With r2SCAN with HSE06 band edges, we obtain for C on P's site in Ca4GeP4 (space group P42/nmc) (in the growth that favours it most) (remark: further charges may be stable) a defect formation energy E^f for a mid-gap Fermi level of 3.08 eV.
With r2SCAN+rVV10 with HSE06 band edges, we obtain for a Sb self-interstitial (Sb_i) in Ga3AlSb4 (space group #215) (under the most favorable growth conditions for the defect) a defect formation energy E^f for a mid-gap Fermi level of 3.35 eV.
Calculations on the Ti vacancy (VTi) in TiS3 (space group #11) (under the most favorable growth conditions for the defect) with r2SCAN+rVV10 with HSE06 band edges yield a defect formation energy E^f for a mid-gap Fermi level of 2.54 eV.
With r2SCAN with HSE06 band edges, we obtain for Si incorporated on the B sublattice (SiB) in Na3BP2 (space group #14) (under the most favorable growth conditions for the defect) a defect formation energy E^f for a mid-gap Fermi level of 1.78 eV.
With r2SCAN with HSE06 band edges, we obtain for Mg incorporated on the Cu sublattice (MgCu) in CuAuIn2S4 (space group #42) (under the most favorable growth conditions for the defect) a defect formation energy E^f for a mid-gap Fermi level of 0.41 eV.
Calculations on Al incorporated on the Mg sublattice (AlMg) in MgGeTe2 (space group #166) (under the most favorable growth conditions for the defect) with r2SCAN+rVV10 with HSE06 band edges (remark: further charges may be stable) yield a defect formation energy E^f for a mid-gap Fermi level of 0.51 eV.
With r2SCAN with HSE06 band edges, we obtain for the Ge vacancy (VGe) in Sr3GeO5 (space group #130) (under the most favorable growth conditions for the defect) a defect formation energy E^f for a mid-gap Fermi level of 2.83 eV.
With r2SCAN with HSE06 band edges, we obtain for a H interstitial defect (H_i) in WN2 (space group #227) (under the most favorable growth conditions for the defect) a defect formation energy E^f for a mid-gap Fermi level of -0.20 eV.
With r2SCAN with HSE06 band edges, we obtain for N incorporated on the O sublattice (NO) in Ca2B6O11 (space group #14) (at (0.11, 0.64, 0.03), Wyckoff 4e, for the growth condition that minimizes the defect's E_f) a defect formation energy E^f for a mid-gap Fermi level of 1.36 eV.
Calculations on a H interstitial defect (H_i) in SrCaP2 (space group #189) (under the most favorable growth conditions for the defect) with r2SCAN+rVV10 with HSE06 band edges yield a defect formation energy E^f for a mid-gap Fermi level of 0.63 eV.
Calculations on interstitial H in Cu2GaAlSe4 (space group I-42m) (in the growth that favours it most) with r2SCAN with HSE06 band edges yield a defect formation energy E^f for a mid-gap Fermi level of 1.92 eV.
Calculations on N on Se's site in Mg2CdSeS2 (space group Cmc21) (in the growth that favours it most) with r2SCAN+rVV10 with HSE06 band edges yield a defect formation energy E^f for a mid-gap Fermi level of 2.62 eV.
With r2SCAN+rVV10 with HSE06 band edges, we obtain for O incorporated on the S sublattice (OS) in rock-salt SrS (space group #225) (under the most favorable growth conditions for the defect) a defect formation energy E^f for a mid-gap Fermi level of 0.98 eV.
With r2SCAN with HSE06 band edges, we obtain for antisite Mg on the Ba sublattice (MgBa) in BaMg3TiN4 (space group #8) (under the most favorable growth conditions for the defect) a defect formation energy E^f for a mid-gap Fermi level of 1.71 eV.
With r2SCAN with HSE06 band edges, we obtain for Si vacancy in Ag2BeSiS4 (space group I-4) (in the growth that favours it most) (remark: further charges may be stable) a defect formation energy E^f for a mid-gap Fermi level of 1.97 eV.
With r2SCAN+rVV10 with HSE06 band edges, we obtain for As vacancy in anorpiment (As2S3) (space group P-1) (site 2i at 0.06 0.14 0.33, in the growth that favours it most) a defect formation energy E^f for a mid-gap Fermi level of 0.97 eV.
With r2SCAN with HSE06 band edges, we obtain for Mg on Na's site in NaHf2(AsO4)3 (space group R-3c) (in the growth that favours it most) a defect formation energy E^f for a mid-gap Fermi level of 1.22 eV.
With r2SCAN+rVV10 with HSE06 band edges, we obtain for antisite S on the Cd sublattice (SCd) in Cd3TeS2 (space group #43) (16b site (0.02, 0.08, 0.51), under growth conditions most favorable to the defect) (remark: further charges may be stable) a defect formation energy E^f for a mid-gap Fermi level of 2.42 eV.
With r2SCAN with HSE06 band edges, we obtain for O vacancy in Ag2SiO3 (space group P212121) (site 4a at 0.1 0.94 0.96, in equilibrium with the phases into which the crystal would decompose) (remark: further charges may be stable) a defect formation energy E^f for a mid-gap Fermi level of 3.16 eV.
Calculations on C on As's site in Cd2Si2AsP3 (space group C2) (in the growth that favours it most) with r2SCAN with HSE06 band edges yield a defect formation energy E^f for a mid-gap Fermi level of 2.08 eV.
Calculations on a H interstitial defect (H_i) in In6WO12 (space group #148) (under the most favorable growth conditions for the defect) with r2SCAN with HSE06 band edges (remark: further charges may be stable) yield a defect formation energy E^f for a mid-gap Fermi level of -0.41 eV.
With r2SCAN+rVV10 with HSE06 band edges, we obtain for F incorporated on the Te sublattice (FTe) in CsAg5Te3 (space group #136) (4f position, fractional coordinates 0.4, 0.4, 0, optimal growth conditions for forming this defect) (remark: further charges may be stable) a defect formation energy E^f for a mid-gap Fermi level of 1.66 eV.
With r2SCAN with HSE06 band edges, we obtain for the Cu vacancy (VCu) in Cu2BeSiS4 (space group #121) (under the most favorable growth conditions for the defect) a defect formation energy E^f for a mid-gap Fermi level of -0.14 eV.
With r2SCAN with HSE06 band edges, we obtain for interstitial Er in KErO2 (space group R-3m) (in the growth that favours it most) (remark: further charges may be stable) a defect formation energy E^f for a mid-gap Fermi level of 3.97 eV.
With r2SCAN with HSE06 band edges, we obtain for the Si vacancy (VSi) in CdSiP2 chalcopyrite (under the most favorable growth conditions for the defect) a defect formation energy E^f for a mid-gap Fermi level of 2.21 eV.
With r2SCAN with HSE06 band edges, we obtain for N incorporated on the O sublattice (NO) in Mg2CdZnO4 (space group #121) (under the most favorable growth conditions for the defect) a defect formation energy E^f for a mid-gap Fermi level of 3.69 eV.
Calculations on a H interstitial defect (H_i) in K4Na2Si6O15 (space group #15) (under the most favorable growth conditions for the defect) with r2SCAN with HSE06 band edges yield a defect formation energy E^f for a mid-gap Fermi level of 0.62 eV.
With r2SCAN with HSE06 band edges, we obtain for Se vacancy in CaMgSe2 (space group R-3m) (in the growth that favours it most) (remark: further charges may be stable) a defect formation energy E^f for a mid-gap Fermi level of 1.26 eV.
With r2SCAN+rVV10 with HSE06 band edges, we obtain for N incorporated on the Te sublattice (NTe) in CsHoZnTe3 (space group #63) (8f site at (0, 0.38, 0.56), most favorable growth conditions for the defect) (remark: further charges may be stable) a defect formation energy E^f for a mid-gap Fermi level of 1.41 eV.
With r2SCAN+rVV10 with HSE06 band edges, we obtain for Sn incorporated on the Bi sublattice (SnBi) in BaBi2O4 (space group #12) (4i, frac. coords. 0.43 0 0.74, growth conditions minimizing the defect's E_form) a defect formation energy E^f for a mid-gap Fermi level of 1.47 eV.
Calculations on F incorporated on the O sublattice (FO) in Mg2ZnO3 (space group #36) (lattice site 4a (0 0.33 0.89), growth environment most favourable for its incorporation) with r2SCAN with HSE06 band edges yield a defect formation energy E^f for a mid-gap Fermi level of -0.22 eV.
Calculations on Mg vacancy in MgZn2(AsO4)2 (space group P21/c) (in the growth that favours it most) with r2SCAN with HSE06 band edges (remark: further charges may be stable) yield a defect formation energy E^f for a mid-gap Fermi level of 3.68 eV.